{"compound": "CuC6N2H4SCl", "space_group": "Ima2, no. 46", "method": "r2SCAN+rVV10 and r2SCAN", "maximum longitudinal piezoelectric stress coefficient [C/m²]": 0.23, "magnitude of d_h [pC/N]": 7.9, "largest squared electromechanical coupling coefficient for thickness vibration [%]": 4.7, "maximum effective transverse piezoelectric coefficient e_31,f [C/m²]": 0.15, "highest figure of merit for piezoelectric energy harvesting [GPa]": 0.54}